DFT results

Q: What does r2SCAN+U give for a (001) slab of double perovskite bismuth nickel manganese oxide (P21/c, monoclinic) (top layer BiO, then O)?
A: The empty surface state depth below EC is 0.26 eV and the mean in-plane tensile surface stress is 2.0 N/m.

Q: What does r²SCAN give for a (010) slab of BiMg2O2(PO4) (Cmcm, orthorhombic) (top layer half a plane of O, then BiMg2)?
A: The empty surface state depth below EC is 2.36 eV and the mean in-plane tensile surface stress is 0.0 N/m.

Q: What does r2SCAN+rVV10 give for a (001) slab of orthorhombic inverse perovskite Sr3SiO (top layer 2 Sr, then Sr)?
A: The empty surface state depth below EC is 0.30 eV and the mean in-plane tensile surface stress is 0.8 N/m.

Q: What does r2SCAN+U give for a (110) slab of BaLa2Cr2TiO9 (Cmmm, orthorhombic) (top layer half a plane of BaO, then CrO2)?
A: The empty surface state depth below EC is 0.49 eV and the mean in-plane tensile surface stress is 0.4 N/m.

Q: What does r2SCAN+U give for a (01-15) slab of CaVO2 (R-3m, rhombohedral) (top layer half a plane of O, then half a plane of V, half a plane of O and Ca)?
A: The empty surface state depth below EC is 1.19 eV and the mean in-plane tensile surface stress is 0.0 N/m.

Task: estimate the r²SCAN result for a (01-12) slab of PdHfF6 (R-3, rhombohedral) (top layer F, then 2 F).
Answer: empty surface state depth below EC 0.90 eV and mean in-plane tensile surface stress 0.1 N/m

Task: estimate the r²SCAN result for a (11-20) slab of wurtzite beryllium telluride (top layer BeTe, then BeTe).
Answer: empty surface state depth below EC 0.16 eV and mean in-plane tensile surface stress 0.2 N/m